Crystal, Symmetry, Functional, Remark, net magnetic moment μ [μ_B/atom]
MAB phase Mo₂AlB₂, Cmmm, r2SCAN+rVV10, -, 0.00
Li₂PdPt, Pnma, r2SCAN+rVV10, -, 0.00
IrAu₂Zn₃, Amm2, DFT (r2SCAN), -, 0.00
K₂TeI₄, P4/mmm, DFT (r2SCAN), -, 0.00
LaRh₆Be₃Si, P6̄m2, DFT (r2SCAN), -, 0.00
Hg₃Tl, Pm3̄m, DFT (PBEsol), -, 0.00
ZrCu₄Sn, F4̄3m, DFT (r2SCAN), -, 0.00
ErI3, R-3, optB86b-vdW, 4f moments left out, 0.00